Computed values

compound	method	remark	result
Au2Al with Pd on 2 of 16 Au sites and Ga on 2 of 8 Al sites	DFT-r2SCAN	-	volume change relative to the constituent elements -4.33 %; formation enthalpy ΔHf -0.339 eV/atom; reaction energy for formation from competing phases 0.023 eV/atom
NiSn co-doped with Ag (5 of 10 Ni sites) and Al (5 of 10 Sn sites)	DFT-r2SCAN	it fails the test of stability	volume change relative to the constituent elements 0.86 %; formation enthalpy ΔHf -0.1130 eV/atom; reaction energy for formation from competing phases 0.2297 eV/atom
Pd₂Sn with Sb substituted for 4 of the 8 Sn atoms	DFT-r2SCAN	-	volume change relative to the constituent elements -13.7 %; formation enthalpy ΔHf -0.489 eV/atom; reaction energy for formation from competing phases 0.028 eV/atom
Ni3Sn2 with Au on 6 of 12 Ni sites and Al on 3 of 8 Sn sites	DFT-r2SCAN	it fails the test of stability	volume change relative to the constituent elements -5.66 %; formation enthalpy ΔHf -0.248 eV/atom; reaction energy for formation from competing phases 0.081 eV/atom
AuSn₂ with Zn substituted for 8 of the 16 Sn atoms	DFT-r2SCAN	it fails the test of stability	volume change relative to the constituent elements 4.72 %; formation enthalpy ΔHf -0.121 eV/atom; reaction energy for formation from competing phases 0.061 eV/atom
AuGa₂ with Cu substituted for 3 of the 7 Au atoms	DFT-r2SCAN	-	volume change relative to the constituent elements -1.30 %; formation enthalpy ΔHf -0.169 eV/atom; reaction energy for formation from competing phases -0.0063 eV/atom
AuSn co-doped with Pd (4 of 10 Au sites) and Pb (2 of 10 Sn sites)	DFT-r2SCAN	-	volume change relative to the constituent elements -1.31 %; formation enthalpy ΔHf -0.317 eV/atom; reaction energy for formation from competing phases 0.0038 eV/atom
PtIn₂ co-doped with Ag (1 of 7 Pt sites) and Bi (7 of 14 In sites)	DFT-r2SCAN	it fails the test of stability	volume change relative to the constituent elements -6.36 %; formation enthalpy ΔHf -0.3227 eV/atom; reaction energy for formation from competing phases 0.0799 eV/atom
Ag3In	DFT-r2SCAN	-	volume change relative to the constituent elements -6.12 %; formation enthalpy ΔHf -15.88 kJ/mol; reaction energy for formation from competing phases 1.72 kJ/mol; Young's modulus (Y) 61.1 GPa; bulk modulus (K) 91 GPa; modulus of elasticity in shear 22 GPa
Au₇In₃ with Al substituted for 7 of the 18 In atoms	DFT-r2SCAN	it fails the test of stability	volume change relative to the constituent elements -2.28 %; formation enthalpy ΔHf -0.2056 eV/atom; reaction energy for formation from competing phases 0.0151 eV/atom
NiSb₃ co-doped with Pt (3 of 8 Ni sites) and Pb (12 of 24 Sb sites)	DFT-r2SCAN	it fails the test of stability	volume change relative to the constituent elements -0.92 %; formation enthalpy ΔHf -0.1316 eV/atom; reaction energy for formation from competing phases 0.0996 eV/atom
AuSn₄ co-doped with Pt (1 of 4 Au sites) and Al (6 of 16 Sn sites)	DFT-r2SCAN	it fails the test of stability	volume change relative to the constituent elements 0.733 %; formation enthalpy ΔHf -0.148 eV/atom; reaction energy for formation from competing phases 0.17 eV/atom
Cu₆Sn₅ co-doped with Pd (4 of 12 Cu sites) and In (2 of 10 Sn sites)	DFT-r2SCAN	-	volume change relative to the constituent elements -6.09 %; formation enthalpy ΔHf -0.2470 eV/atom; reaction energy for formation from competing phases 0.0031 eV/atom
Cu₇In₃ with Sn substituted for 2 of the 12 In atoms	DFT-r2SCAN	-	volume change relative to the constituent elements -9.50 %; formation enthalpy ΔHf -0.0324 eV/atom; reaction energy for formation from competing phases 0.0044 eV/atom
Ag₃Sn with Cu substituted for 9 of the 18 Ag atoms	DFT-r2SCAN	it fails the test of stability	volume change relative to the constituent elements -6.57 %; formation enthalpy ΔHf 0.0440 eV/atom; reaction energy for formation from competing phases 0.070 eV/atom
Cu₉In₄ co-doped with Au (7 of 36 Cu sites) and Al (3 of 16 In sites)	DFT-r2SCAN	it fails the test of stability	volume change relative to the constituent elements -7.46 %; formation enthalpy ΔHf -0.0959 eV/atom; reaction energy for formation from competing phases 0.069 eV/atom
AuAl₂ with Zn substituted for 3 of the 7 Au atoms	DFT-r2SCAN	-	volume change relative to the constituent elements 10.3 %; formation enthalpy ΔHf -0.276 eV/atom; reaction energy for formation from competing phases 0.00027 eV/atom
Au₅Sn co-doped with Fe (10 of 20 Au sites) and Zn (2 of 4 Sn sites)	DFT-r2SCAN	it fails the test of stability	volume change relative to the constituent elements -0.738 %; formation enthalpy ΔHf 0.0643 eV/atom; reaction energy for formation from competing phases 0.15 eV/atom
AgZn with Al substituted for 5 of the 10 Zn atoms	DFT-r2SCAN	-	volume change relative to the constituent elements -3.03 %; formation enthalpy ΔHf -0.0155 eV/atom; reaction energy for formation from competing phases 0.011 eV/atom
Pt₂Ga₃(s)	DFT-r2SCAN	-	volume change relative to the constituent elements -7.18 %; formation enthalpy ΔHf -310.0 kJ/mol; reaction energy for formation from competing phases 2.75 kJ/mol
AuGa with Cu on 2 of 12 Au sites and Sb on 2 of 12 Ga sites	DFT-r2SCAN	it fails the test of stability	volume change relative to the constituent elements 0.36 %; formation enthalpy ΔHf -0.1356 eV/atom; reaction energy for formation from competing phases 0.0587 eV/atom
PtSn4 with Pb on 2 of 16 Sn sites	DFT-r2SCAN	-	volume change relative to the constituent elements -3.94 %; formation enthalpy ΔHf -0.2957 eV/atom; reaction energy for formation from competing phases 0.0235 eV/atom
CuSn with Zn substituted for 2 of the 10 Cu atoms	DFT-r2SCAN	-	volume change relative to the constituent elements -3.03 %; formation enthalpy ΔHf -0.0353 eV/atom; reaction energy for formation from competing phases 0.020 eV/atom
Au2Ga with Ni on 3 of 16 Au sites and Al on 1 of 8 Ga sites	DFT-r2SCAN	-	volume change relative to the constituent elements -5.54 %; formation enthalpy ΔHf -0.1653 eV/atom; reaction energy for formation from competing phases 0.0579 eV/atom
Cu5Zn8	DFT-r2SCAN	-	volume change relative to the constituent elements -3.48 %; formation enthalpy ΔHf -156 kJ/mol; reaction energy for formation from competing phases -52 kJ/mol; Young's modulus (Y) 192 GPa; bulk modulus (K) 126 GPa; modulus of elasticity in shear 77 GPa
Ag₃In with Fe substituted for 2 of the 15 Ag atoms	DFT-r2SCAN	it fails the test of stability	volume change relative to the constituent elements -5.88 %; formation enthalpy ΔHf 0.0407 eV/atom; reaction energy for formation from competing phases 0.086 eV/atom
Cu₅Sn₄ with Zn substituted for 2 of the 12 Sn atoms	DFT-r2SCAN	-	volume change relative to the constituent elements -5.05 %; formation enthalpy ΔHf -0.0360 eV/atom; reaction energy for formation from competing phases 0.019 eV/atom
Ag₃Sn co-doped with Zn (4 of 18 Ag sites) and Bi (1 of 6 Sn sites)	DFT-r2SCAN	it fails the test of stability	volume change relative to the constituent elements -3.96 %; formation enthalpy ΔHf 0.0439 eV/atom; reaction energy for formation from competing phases 0.062 eV/atom
Ni₃Sn₂ co-doped with Au (5 of 12 Ni sites) and Zn (4 of 8 Sn sites)	DFT-r2SCAN	it fails the test of stability	volume change relative to the constituent elements -3.69 %; formation enthalpy ΔHf -0.1730 eV/atom; reaction energy for formation from competing phases 0.0595 eV/atom
NiSb(s)	DFT-r2SCAN	-	volume change relative to the constituent elements -18.7 %; formation enthalpy ΔHf -49.2 kJ/mol; reaction energy for formation from competing phases -17.4 kJ/mol
NiSn with Co substituted for 4 of the 10 Ni atoms	DFT-r2SCAN	-	volume change relative to the constituent elements -10.19 %; formation enthalpy ΔHf -0.1495 eV/atom; reaction energy for formation from competing phases 0.0245 eV/atom
Ni₂In₃ with Zn substituted for 2 of the 12 In atoms	DFT-r2SCAN	-	volume change relative to the constituent elements -10.2 %; formation enthalpy ΔHf -0.211 eV/atom; reaction energy for formation from competing phases 0.012 eV/atom